DFT results

rhombohedral calcium molybdenum oxide Ca3MoO6 (No. 148) by r²SCAN+U → average surface energy of the equilibrium crystal shape 0.98 J/m², area fraction of the dominant facet family in the Wulff shape 40 %, Wulff shape flatness 1, equilibrium crystal shape (ECS) elongation 1, sphericity of the Wulff shape 0.94, formation energy at a particle size of 5 nm -2.810 eV/atom
trigonal Dy2NF2 (No. 164), face: (0 0 1) by r²SCAN+rVV10 → average surface energy of the equilibrium crystal shape 0.76 J/m², area fraction of the dominant facet family in the Wulff shape 56 %, Wulff shape flatness 2.77, equilibrium crystal shape (ECS) elongation 1, sphericity of the Wulff shape 0.76, formation energy at a particle size of 5 nm -3.085 eV/atom
rock-salt HfC (No. 225) by r2SCAN → average surface energy of the equilibrium crystal shape 1.86 J/m², area fraction of the dominant facet family in the Wulff shape 100 %, Wulff shape flatness 1, equilibrium crystal shape (ECS) elongation 1, sphericity of the Wulff shape 0.81, formation energy at a particle size of 5 nm -0.870 eV/atom [lab value: HfC (phase not stated): mean surface energy 2.13 J/m² (1723 K, multiphase equilibrium)]